Calculated properties

At the HSE06 level, C12H2F8N2 [P21/c] shows a calculated band gap of 2.81 eV.